With Stillinger-Weber (force field), we obtain for ordered Cd0.5Zn0.5S (space group No. 160) an atomic volume of 22.1 Å³ per atom. Calculations on Tl2HgSe2 (space group No. 36) with r2SCAN+rVV10 yield a ρ of 8.35 g/cm³, a signed distance to the hull of all other phases (positive above) of 39 meV per atom and an atomization energy per atom of 2.48 eV per atom.